First-principles data

| Crystal | Space group | System | Functional | Magnetic moment per atom [μ_B/atom] |
|---|---|---|---|---|
| Fe2PdSi | F-43m, #216 | - | DFT-r2SCAN | 1.35 |
| Cs2GeAs2 | Ibam | - | r2SCAN+rVV10 | 0.00 |
| scheelite-type NaTcO4 | - | - | r2SCAN+rVV10 | 0.00 |
| Ca4Fe3CrO8 | P-42m, #111 | - | DFT-r2SCAN | 0.00 |
| NaZnAl3As4 | P63mc, #186 | - | DFT-r2SCAN | 0.00 |
| BaCa(CO3)F2 | P63/mmc | - | DFT-r2SCAN | 0.00 |
| Fr3Sb2Cl9 | P-6m2, #187 | - | r2SCAN+rVV10 | 0.00 |
| CuNBr | P-3m1 | - | r2SCAN+D4 | 0.00 |
| BaIrSb | P213, #198 | - | DFT-r2SCAN | 0.00 |
| YSbSe | P4/nmm, #129 | - | r2SCAN+rVV10 | 0.00 |
| Hf2Ge3Sb | Cmcm, #63 | - | DFT-r2SCAN | 0.00 |
| BaAlH2 | R-3m, #166 | - | DFT-r2SCAN | 0.00 |
| NbNi2Rh | Pmmn | - | DFT-r2SCAN | 0.00 |
| CoAu2F8 | P21/c, #14 | - | PBE+U | 0.00 |
| CaPdP | P63/mmc, #194 | - | DFT-r2SCAN | 0.00 |
| Cu7Sb | P-6m2, #187 | - | DFT-r2SCAN | 0.00 |
| Na2S | R3m | - | DFT-r2SCAN | 0.00 |
| Cs2CaThO4 | P2/m, #10 | - | DFT-r2SCAN | 0.00 |
| Cs2PdPt2S4 | Fmmm, #69 | - | DFT-r2SCAN | 0.00 |
| Co2O(PO4) | C2/c, #15 | - | r2SCAN+rVV10 | 0.00 |
| BaO2 | P63/mmc | - | DFT-r2SCAN | 0.00 |
| K2Si3O7 | R-3m, #166 | - | DFT-r2SCAN | 0.00 |
| Mn2STe | R3m | (11-20) surface, 4.2 Å film | DFT-PBEsol | 2.49 |
| phenakite-type Li2BeF4 | - | - | r2SCAN+rVV10 | 0.00 |